First-principles data

Sn2Ni3Pd2 (R-3m)
functional: hybrid DFT (HSE06)
E_form: -0.33 eV per atom

Tl2Te3 (C2/c)
functional: HSE06+SOC
thermoelectric power of the undoped crystal along its lowest-resistivity direction at 600 K: -483 μV/K
thermoelectric power of the undoped crystal along its lowest-resistivity direction at 900 K: -367 μV/K
thermoelectric power of the undoped crystal along its second-best conducting axis at 600 K: -340 μV/K
thermoelectric power of the undoped crystal along its second-best conducting axis at 900 K: -30 μV/K
intrinsic thermopower along the third most conductive direction at 600 K: 156 μV/K
intrinsic thermopower along the third most conductive direction at 900 K: -256 μV/K

HfTiAg2 (P4mm), 1 + 1 superlattice
functional: DFT (LDA)
remark: doubtful: it includes the strain energy of another functional's geometry
E_form: -0.06 eV per atom

orthorhombic Y3Ge4(001) on tetragonal HfH2(101)
functional: r2SCAN+rVV10
work of separation: 1.89 J/m²
shortest film–substrate distance: 2.28 Å
work function of Y3Ge4 minus that of HfH2: 0.506 eV

wurtzite zinc telluride (P63mc), conduction electrons
functional: r2SCAN+SOC
largest ratio of power factor to scattering time at 300 K: 20 ×10¹⁰ W/(m K² s)
largest ratio of power factor to scattering time at 600 K: 73 ×10¹⁰ W/(m K² s)
largest ratio of power factor to scattering time at 900 K: 130 ×10¹⁰ W/(m K² s)

MgTl3Na3I8 (R-3m)
functional: r2SCAN+rVV10
E_form: -1.09 eV per atom

AlIn3Sb4 (101) (I-42m), terminated by In over Sb, from the bulk band edges
functional: hybrid DFT (HSE06)
E_vac − E_VBM: 4.95 eV

Zr4SiGe (I422)
functional: DFT (PBEsol)
cell volume per atom: 19.1 A^3/atom